{"formula": "Sr4PdCu3", "sg": "Pmm2", "xc": "r2SCAN meta-GGA", "ρλ figure of merit along the worst transport axis [×10⁻¹⁶ Ω m²]": 42.8}
{"formula": "Sc2Ni2Si", "sg": "C2/c", "xc": "r2SCAN meta-GGA", "ρλ figure of merit along the worst transport axis [×10⁻¹⁶ Ω m²]": 27.9}
{"formula": "BaRhIrGa2", "sg": "I-4m2", "xc": "r2SCAN meta-GGA", "ρλ figure of merit along the worst transport axis [×10⁻¹⁶ Ω m²]": 43.9}
{"formula": "Ca2NiRh3Ge4", "sg": "P-4m2", "xc": "r2SCAN meta-GGA", "ρλ figure of merit along the worst transport axis [×10⁻¹⁶ Ω m²]": 42.9}